Calculated properties

formula  symmetry  method  temperature coefficient of resistivity at 300 K [% per K]  volume resistivity at 77 K [μΩ cm]  resistivity of a 8 nm nanowire along the most favorable of the three axes at 300 K [μΩ cm]  current-weighted electron mean free path at 300 K [nm]  τ_Drude (300 K) [fs]  Wiedemann–Franz estimate of κ_e at T = 300 K [W/(m·K)]
NbNiP2  Pnma  DFT (r2SCAN)  0.40  3.9  54  7.5  17  19
Ca3Pd2Ga2  Pbcm  DFT (PBEsol)  0.35  12  55  5.4  15  12
TbCd3  P63/mmc  DFT (r2SCAN)  0.34  6.2  42  6.3  9.2  26